DFT (r2SCAN) predicts that YTa2O6 (space group Pmn21) has a minimum plasma energy over polarizations of 2.46 eV, a fraction of incident solar radiation absorbed by a flat surface of 68 %, a −ε1/ε2 at 633 nm of 0.00, a reflectivity at 633 nm of 7 %, a T_vis (daylight, 10 nm thick film) of 94 % and a polarised reflectance contrast ΔR at 633 nm of 8 points. DFT (r2SCAN) predicts that tetragonal BaCuTe2 (space group P4/nmm) (wavelength: 633, thickness: 10) has a minimum plasma energy over polarizations of 0.50 eV, a reflectivity at 633 nm of 22 %, a −ε1/ε2 at 633 nm of 0.00, a L* value of 54, an a* of 4 and a CIELAB yellow-blue coordinate b* of -12. DFT (PBEsol) predicts that cubic SrMgHg2 (space group Fm-3m) (wavelength: 633, thickness: 10) has a minimum plasma energy over polarizations of 6.38 eV, a reflectivity at 633 nm of 83 %, a −ε1/ε2 at 633 nm of 2.43, a L* value of 90, an a* of -5 and a CIELAB yellow-blue coordinate b* of 26. DFT (PBEsol) gives tetragonal CaPd2Al2 (space group P4/nmm) (wavelength: 633, thickness: 10) a minimum plasma energy over polarizations of 4.30 eV, a middle principal plasma frequency normalised by the highest of 1, a reflectivity at 633 nm of 73 %, a −ε1/ε2 at 633 nm of 1.32, a L* value of 88 and an a* of -4. r2SCAN+rVV10 predicts that monoclinic Sc2HfSe4 (space group P2/c) (wavelength: 633, thickness: 200) has a minimum plasma energy over polarizations of 2.79 eV, a middle principal plasma frequency normalised by the highest of 0.74, an optical transmission window width above the lowest-energy plasmon of 0.00 eV, a reflectivity at 633 nm of 15 %, a −ε1/ε2 at 633 nm of 0.00 and a L* value of 54. DFT (PBEsol) gives half-Heusler MgPtSn (wavelength: 633, thickness: 10) a minimum plasma energy over polarizations of 7.21 eV, a middle principal plasma frequency normalised by the highest of 1, an optical transmission window width above the lowest-energy plasmon of 0.00 eV, a reflectivity at 633 nm of 84 %, a −ε1/ε2 at 633 nm of 2.85 and a L* value of 87. DFT (PBEsol) gives orthorhombic AgAlGe (space group Ama2) (wavelength: 633, thickness: 10) a minimum plasma energy over polarizations of 6.03 eV, a middle principal plasma frequency normalised by the highest of 0.96, a reflectivity at 633 nm of 82 %, a −ε1/ε2 at 633 nm of 1.14, a L* value of 93 and an a* of 0.00. DFT (PBE) gives hexagonal Mg5B (space group P6/mmm) (wavelength: 250, thickness: 10) a minimum plasma energy over polarizations of 5.03 eV, a reflectivity at 250 nm of 78 %, a −ε1/ε2 at 250 nm of 3.17, a L* value of 91, an a* of 1 and a CIELAB yellow-blue coordinate b* of 1.